cubic Ba2GaTaO6 (space group Fm-3m, no. 225) by PBEsol → density 7.960 g/cm³, average nearest-neighbour interatomic distance 2.167 angstrom, cell length a 8.034 angstrom, ⟨d⟩ from the Ba site to its 12 NNs 2.840 angstrom
MnPt2Se6 (space group C2/m) by r²SCAN → density 7.18 g/cm³, energy relative to competing phases 14 meV per atom, cohesion energy 3.82 eV/atom
melt-quenched amorphous La0.54Hf0.46O1.73 by r²SCAN+rVV10 (remark: a learned potential made the glass) → density 7.44 g/cm³
rhombohedral Ir3Bi2SeS (space group R3m, no. 160) by r²SCAN → density 12.89 g/cm³, energy relative to competing phases 243 meV per atom, cohesion energy 4.53 eV/atom, N(E_F) 0.24 per eV per atom